According to r²SCAN, PbYb in P4/mmm has a ρλ product along the least favorable axis of 26.4 ×10⁻¹⁶ Ω m².
At the r²SCAN level, PtPd2Zr in Cmcm shows a real permittivity ε′ at 633 nm of 22 and an ε_2 at 633 nm of 27.
At the r²SCAN level, argon interstitial migration in ordered crystalline indium gallium zinc oxide in P2/m (net charge 0) shows a [0 1 0] migration barrier of 0.68 eV, an upper bound on the migration barrier in the (0 0 1) plane of 1.34 eV and an upper bound for the barrier height of long-range 3-D migration of 3.37 eV.
At the r2SCAN+rVV10 level, As22Ge29Sb19Te30 glass (remark: a learned potential made the glass; its conductivities tend to be high) shows a Cahill minimum lattice thermal conductivity at 300 K of 0.32 W/(m·K), a high-temperature k_min from the Cahill model of 0.33 W/(m·K), a longitudinal elastic wave speed of 2.65 km s⁻¹ and a transverse acoustic velocity of 1.49 km s⁻¹.
According to r2SCAN+rVV10 with HSE06 band edges, a bilayer with phosphorene on top of PbFI (remark: this method failed a lab check: barrier for holes) has a valence-band offset (bottom layer minus the top layer) of -1.586 eV.
According to r²SCAN, Sc6IrAg5 in Immm has a Sc-3d N(E_F) per eV per Sc atom of 0.86, an Ir-5d N(E_F) per eV per Ir atom of 0.22 and an Ag-4d N(E_F) per eV per Ag atom of 0.075.
According to r²SCAN, Mo4WV3 in P4/mmm has an average volume per atom of 14.7 Å^3/atom.
At the r2SCAN+rVV10 level, C10H14 in P21/c (remark: has imaginary modes) shows a phonon cutoff frequency of 3167 cm-1.
At the r²SCAN level, Y2CaSe3 in P-3m1 shows an interband imaginary permittivity ε″ at 3 eV of 0.82 and an interband imaginary permittivity ε″ at 5 eV of 6.8.
According to r2SCAN+rVV10 shifted to the HSE06 gap, C8H8Br2CoN2S2 in C2/c has a n (λ = 589 nm, E at 25° to c) of 1.77, a refractive index at 589 nm for light polarized along b of 2.01 and a refractive index at 589 nm for light polarized at 38° to a of 2.30.
According to r2SCAN with HSE06 band edges, a native oxygen interstitial in y-YPS has a trap depth E_c − E_t (+/2+) of 6.94 eV, a trap level E_t − E_v (0/+) of 1.10 eV, a trap depth E_c − E_t (0/+) of 5.97 eV, a trap level E_t − E_v (2-/0) of 2.31 eV and a trap depth E_c − E_t (2-/0) of 4.76 eV.
According to LAK, TiNbN2 in P4/mmm has a DOS within ~0.2 eV of E_F of 0.461 states/eV per atom and an average v_F of 7.951 10⁵ m/s.
At the r2SCAN+rVV10 with HSE06 band edges level, a bilayer with indium monoselenide on top of molybdenum diselenide shows a conduction-band offset (top layer minus the bottom layer) of -0.227 eV.
At the r2SCAN+rVV10 level, an orthorhombic Ru2Si(001)/fcc aluminum(100) junction shows a W_sep of 3.57 J m-2, a shortest interfacial contact distance of 2.35 angstrom and a ΔΦ (film relative to the substrate) of 0.421 eV.
At the r2SCAN+U level, a random alloy of CoxMg1−xF2 (x = 0.5) in P42/mnm shows a mean nearest-neighbour Co–F distance of 2.04 angstrom and a mean nearest-neighbour Mg–F distance of 2.00 angstrom.
According to r²SCAN, Mg2Ga3Al3 in Pmmm has a formation enthalpy of -0.01 eV atom⁻¹.